Calculated properties

r²SCAN run on HfNbN (P3m1) finished: electric field gradient Vzz at Hf = -4.62 ×10²¹ V/m², (Vxx − Vyy)/Vzz at the Hf site = 0.00, magnitude of CQ(Hf) = 377 MHz, highest ν_NQR(Hf) = 80.7 MHz, electric field gradient Vzz at Nb = -4.57 ×10²¹ V/m², (Vxx − Vyy)/Vzz at the Nb site = 0.00
r²SCAN run on Ti2FeCo3 (P-3m1) finished: electric field gradient Vzz at Ti = 0.76 ×10²¹ V/m², (Vxx − Vyy)/Vzz at the Ti site = 0.00, magnitude of CQ(Ti) = 4.52 MHz, highest ν_NQR(Ti) = 0.969 MHz, electric field gradient Vzz at Fe = -0.77 ×10²¹ V/m², (Vxx − Vyy)/Vzz at the Fe site = 0.00
r²SCAN run on Ca4Cu3Ag (Pmm2) finished: electric field gradient Vzz at Ag = 5.70 ×10²¹ V/m², (Vxx − Vyy)/Vzz at the Ag site = 0.59
r²SCAN run on Fe2NiIr (I4/mmm) finished: electric field gradient Vzz at Fe = -0.97 ×10²¹ V/m², (Vxx − Vyy)/Vzz at the Fe site = 0.00, (Vxx − Vyy)/Vzz at the Ni site = 0.00
r2SCAN+rVV10 run on K6TeCl4 (Cmcm) finished: electric field gradient Vzz at Te = -13.6 ×10²¹ V/m², (Vxx − Vyy)/Vzz at the Te site = 0.03
r2SCAN+rVV10 run on CaAg3Te3 (R-3) finished: electric field gradient Vzz at Te = 5.36 ×10²¹ V/m², (Vxx − Vyy)/Vzz at the Te site = 0.77
r²SCAN run on Ca3Cu9Al2 (Immm) finished: electric field gradient Vzz at Al = 3.15 ×10²¹ V/m², (Vxx − Vyy)/Vzz at the Al site = 0.01, magnitude of CQ(Al) = 11.1 MHz, highest ν_NQR(Al) = 3.34 MHz
r²SCAN run on BaCd(SeO4)2 (R-3) finished: electric field gradient Vzz at Se = -0.85 ×10²¹ V/m², (Vxx − Vyy)/Vzz at the Se site = 0.00
r²SCAN run on NaSm(SeO3)(SeO4) (P21/c) finished: electric field gradient Vzz at Na = 1.07 ×10²¹ V/m², (Vxx − Vyy)/Vzz at the Na site = 0.86, magnitude of CQ(Na) = 2.69 MHz, highest ν_NQR(Na) = 1.50 MHz
r²SCAN run on CuInGa2 (Cmcm) finished: electric field gradient Vzz at Cu = -1.30 ×10²¹ V/m², (Vxx − Vyy)/Vzz at the Cu site = 0.88, magnitude of CQ(Cu) = 6.92 MHz, highest ν_NQR(Cu) = 3.88 MHz, electric field gradient Vzz at In = 9.18 ×10²¹ V/m², (Vxx − Vyy)/Vzz at the In site = 0.94
r²SCAN run on Mo2Ni3Ge (P63/mmc) finished: electric field gradient Vzz at Mo = -6.68 ×10²¹ V/m², (Vxx − Vyy)/Vzz at the Mo site = 0.00, magnitude of CQ(Mo) = 3.55 MHz, highest ν_NQR(Mo) = 1.07 MHz, electric field gradient Vzz at Ni = 1.41 ×10²¹ V/m², (Vxx − Vyy)/Vzz at the Ni site = 0.07
r²SCAN run on Sr2RhAgN (P4/mmm) finished: electric field gradient Vzz at Sr = -10.3 ×10²¹ V/m², (Vxx − Vyy)/Vzz at the Sr site = 0.19, magnitude of CQ(Sr) = 75.7 MHz, highest ν_NQR(Sr) = 12.6 MHz, electric field gradient Vzz at Rh = -14.7 ×10²¹ V/m², (Vxx − Vyy)/Vzz at the Rh site = 0.00